With DFT (r2SCAN), we obtain for TlPaF$_6$ (space group P6$_3$/mmc) a unit cell volume (16 atoms) of 465.3 Å³ and a volume per atom of 29.08 Å³.